First-principles data

formula; symmetry; system; method; remark; result
tetragonal scheelite bismuth orthovanadate; -; vanadium interstitial, in the growth environment that most promotes this defect; r2SCAN with HSE06 band edges; -; "E_f(q = +5, EF = E_VBM) -7.88 eV; E_f(q = +4, EF = E_VBM) -6.36 eV; E_f(q = +3, EF = E_VBM) -4.65 eV; E_f(q = +2, EF = E_VBM) -2.68 eV; E_f(q = 0, EF = E_VBM) 2.39 eV"
Ruddlesden-Popper Ba2ZrO4; -; V_O center, 4e site at (0, 0, 0.16), most favorable growth conditions for the defect; r2SCAN with HSE06 band edges; further charges may be stable; "E_f(q = +2, EF = E_VBM) -6.18 eV; E_f(q = +1, EF = E_VBM) -3.23 eV; E_f(q = 0, EF = E_VBM) 0.95 eV"
KBi4F13; I-4, no. 82; S_F center, 8g position, fractional coordinates 0.12, 0.77, 0.28, growth environment where the defect forms most readily; r2SCAN with HSE06 band edges; further charges may be stable; "E_f(q = +3, EF = E_VBM) -5.98 eV; E_f(q = +2, EF = E_VBM) -2.73 eV; E_f(q = 0, EF = E_VBM) 2.27 eV; E_f(q = -1, EF = E_VBM) 4.92 eV"
silver cobaltite; P63/mmc, no. 194; V_Co center, in the growth environment that most promotes this defect; r2SCAN with HSE06 band edges; -; "E_f(q = -2, EF = E_VBM) 6.84 eV; E_f(q = -3, EF = E_VBM) 8.97 eV"
CdGa4Sb4Se; R3m, no. 160; Si_Ga center, 3a site at x = 0, y = 0, z = 0.6, growth conditions giving the lowest defect formation energy; r2SCAN+rVV10 with HSE06 band edges; -; "E_f(q = +1, EF = E_VBM) 0.17 eV; E_f(q = 0, EF = E_VBM) 0.96 eV"
Sm(SeO3)Cl; Pnma; Ce on Sm's site, in equilibrium with the phases into which the crystal would decompose; r2SCAN with HSE06 band edges; -; "E_f(q = +1, EF = E_VBM) -1.51 eV; E_f(q = 0, EF = E_VBM) 0.73 eV; E_f(q = -1, EF = E_VBM) 5.61 eV; E_f(q = -2, EF = E_VBM) 10.18 eV; E_f(q = -3, EF = E_VBM) 14.94 eV"
PtAs2; Pa-3; S on As's site, in the growth that favours it most; r2SCAN with HSE06 band edges; further charges may be stable; "E_f(q = +1, EF = E_VBM) -0.28 eV; E_f(q = 0, EF = E_VBM) 0.33 eV"
Sc2(CN2)3; R-3c; interstitial H, in the growth that favours it most; r2SCAN with HSE06 band edges; -; "E_f(q = +1, EF = E_VBM) -1.14 eV; E_f(q = -1, EF = E_VBM) 4.52 eV"
HfS2; R-3m; Fe on Hf's site, in the growth that favours it most; r2SCAN+rVV10 with HSE06 band edges; -; "E_f(q = +2, EF = E_VBM) 2.41 eV; E_f(q = +1, EF = E_VBM) 1.45 eV; E_f(q = 0, EF = E_VBM) 1.75 eV; E_f(q = -1, EF = E_VBM) 2.40 eV; E_f(q = -2, EF = E_VBM) 3.89 eV"
BaGaF5; P212121, no. 19; Ga_i center, in the growth environment that most promotes this defect; r2SCAN with HSE06 band edges; further charges may be stable; "E_f(q = +3, EF = E_VBM) -11.48 eV; E_f(q = +2, EF = E_VBM) -6.85 eV; E_f(q = +1, EF = E_VBM) -2.22 eV"
Ga3AlP4; P-43m; Ga vacancy, in the growth that favours it most; r2SCAN with HSE06 band edges; -; "E_f(q = +3, EF = E_VBM) 1.70 eV; E_f(q = +2, EF = E_VBM) 2.37 eV; E_f(q = +1, EF = E_VBM) 2.75 eV; E_f(q = 0, EF = E_VBM) 3.98 eV; E_f(q = -1, EF = E_VBM) 4.43 eV; E_f(q = -2, EF = E_VBM) 5.52 eV"
CaAgSbTe3; P21/m; Li on Ca's site, in the growth that favours it most; r2SCAN+rVV10 with HSE06 band edges; -; "E_f(q = 0, EF = E_VBM) 0.40 eV; E_f(q = -1, EF = E_VBM) 0.41 eV"
Mg6GeO8; Fm-3m; O vacancy, site 24e at 0.23 0 0, in the growth that favours it most; r2SCAN with HSE06 band edges; further charges may be stable; "E_f(q = +2, EF = E_VBM) -3.31 eV; E_f(q = +1, EF = E_VBM) -0.46 eV; E_f(q = 0, EF = E_VBM) 2.96 eV"
chalcopyrite GaAlAs2; I-42d, no. 122; Si_Al center, in the growth environment that most promotes this defect; r2SCAN with HSE06 band edges; -; "E_f(q = +1, EF = E_VBM) -0.57 eV; E_f(q = 0, EF = E_VBM) 1.34 eV; E_f(q = -1, EF = E_VBM) 3.37 eV"
calcium magnesium silicide; Pnma, no. 62; V_Si center, in the growth environment that most promotes this defect; r2SCAN with HSE06 band edges; further charges may be stable; "E_f(q = +2, EF = E_VBM) 1.11 eV; E_f(q = +1, EF = E_VBM) 1.35 eV; E_f(q = 0, EF = E_VBM) 1.63 eV"
magnesium tetraboride; Pnma, no. 62; C_B center, 4c site (0.22, 0.25, 0.85), most favorable growth conditions for this defect; r2SCAN with HSE06 band edges; further charges may be stable; E_f(q = +1, EF = E_VBM) 1.22 eV
rocksalt lead(II) selenide; Fm-3m, no. 225; La_Pb center, in the growth environment that most promotes this defect; r2SCAN+rVV10 with HSE06 band edges; further charges may be stable; "E_f(q = +1, EF = E_VBM) -0.66 eV; E_f(q = 0, EF = E_VBM) 0.06 eV"
Cu2HgSiTeS3; Cm, no. 8; Al_Si center, in the growth environment that most promotes this defect; r2SCAN with HSE06 band edges; further charges may be stable; E_f(q = -1, EF = E_VBM) 1.22 eV
barium hexafluoroantimonate; P-1, no. 2; O_F center, 2i site at (0.13, 0.46, 0.85), under the growth conditions most favorable for the defect; r2SCAN+rVV10 with HSE06 band edges; further charges may be stable; "E_f(q = +3, EF = E_VBM) -1.83 eV; E_f(q = +2, EF = E_VBM) -0.79 eV; E_f(q = +1, EF = E_VBM) 0.49 eV; E_f(q = 0, EF = E_VBM) 1.99 eV; E_f(q = -1, EF = E_VBM) 6.25 eV"
magnesium ditantalate; Pbcn, no. 60; O_i center, in the growth environment that most promotes this defect; r2SCAN with HSE06 band edges; -; "E_f(q = +4, EF = E_VBM) 0.44 eV; E_f(q = +3, EF = E_VBM) -0.10 eV; E_f(q = +1, EF = E_VBM) 1.36 eV; E_f(q = 0, EF = E_VBM) 2.91 eV; E_f(q = -1, EF = E_VBM) 6.79 eV; E_f(q = -2, EF = E_VBM) 8.98 eV"
Pb3GeO5; P21; As on Ge's site, in the growth that favours it most; r2SCAN with HSE06 band edges; -; "E_f(q = +1, EF = E_VBM) -1.88 eV; E_f(q = -1, EF = E_VBM) 3.03 eV"
tritin octafluoride; P21/c, no. 14; O_F center, 4e site at (0.31, 0.04, 0.14), most favorable growth conditions for the defect; r2SCAN+rVV10 with HSE06 band edges; -; "E_f(q = +1, EF = E_VBM) 0.27 eV; E_f(q = 0, EF = E_VBM) 1.13 eV; E_f(q = -1, EF = E_VBM) 3.05 eV"
triclinic disilver dimolybdate; -; Ag_i center, Δμ from equilibrium with the host's decomposition products; r2SCAN with HSE06 band edges; further charges may be stable; "E_f(q = +1, EF = E_VBM) -0.77 eV; E_f(q = 0, EF = E_VBM) 1.83 eV"
Zn2Si2SbAs3; C2, no. 5; Tb_Zn center, in the growth environment that most promotes this defect; r2SCAN with HSE06 band edges; -; "E_f(q = +1, EF = E_VBM) 1.75 eV; E_f(q = 0, EF = E_VBM) 2.91 eV; E_f(q = -1, EF = E_VBM) 4.25 eV; E_f(q = -2, EF = E_VBM) 6.17 eV; E_f(q = -3, EF = E_VBM) 7.82 eV"